Simulation summary

When CdS3TeZn3 (No. 156) (at 0.5 GPa) is calculated with Stillinger-Weber (force field), the lowest zone-center optical phonon frequency (negative if imaginary) is 57.64 cm⁻¹.

We ran r²SCAN+rVV10 on SbSiTe3 (No. 148) and found that its vibrational Helmholtz free energy at 50 K is 24 meV atom⁻¹, its vibrational Helmholtz free energy at 100 K is 17 meV atom⁻¹, its vibrational Helmholtz free energy at 200 K is -11 meV atom⁻¹, its vibrational Helmholtz free energy at 298 K is -50 meV atom⁻¹, its vibrational Helmholtz free energy at 600 K is -212 meV atom⁻¹ and its vibrational Helmholtz free energy at 1000 K is -487 meV atom⁻¹.

We ran HSE06 with spin–orbit coupling on holes in AlF6InMg (No. 149) and found that its thermopower at 900 K for a doping level of 1e+18 cm⁻³ is 773 μV K⁻¹, its thermopower at 900 K for a doping level of 1e+19 cm⁻³ is 574 μV K⁻¹, its thermopower at 900 K for a doping level of 1e+20 cm⁻³ is 377 μV K⁻¹ and its thermopower at 900 K for a doping level of 1e+21 cm⁻³ is 187 μV K⁻¹.

When LaO5Pd2Y (No. 6) is calculated with PBEsol, the heat of formation is -2.25 eV per atom.

We ran r²SCAN with HSE06 band edges on La on Sr's site in Sr6SnO8 (Fm-3m) (remark: further charges may be stable) and found that its N_unpaired (q = +1) is 0.00 and its N_unpaired (q = 0) is 1.

We ran r2SCAN on Ba2MnSe5Th (No. 36) and found that its antiferromagnetic-to-paramagnetic transition temperature is 23 K, its magnetic transition temperature (MFA) is 114 K, its θ_CW is -114 K, its bandwidth of spin-wave excitations is 12 meV and its spin-wave velocity v_sw (maximum) is 7.9 km/s.

We ran r²SCAN shifted to the HSE06 gap on K2(H6TeO6)(SeO4) (C2/c) and found that its refractive index n (λ → ∞) is 1.59, its high-frequency relative permittivity is 2.52, its n(589 nm) is 1.60, its static electronic birefringence is 0.011, its optical anisotropy Δn (589 nm) is 0.011 and its Abbe number (ν_d) is 59.

We ran r²SCAN with HSE06 band edges on the oxygen self-interstitial (O_i) in Hf2La2O7 pyrochlore (in the growth that favours it most) (remark: further charges may be stable) and found that its formation energy in the +1 charge state with the Fermi level at the valence band maximum is 1.54 eV, its formation energy in the 0 charge state with the Fermi level at the valence band maximum is 2.55 eV and its formation energy in the -2 charge state with the Fermi level at the valence band maximum is 5.55 eV.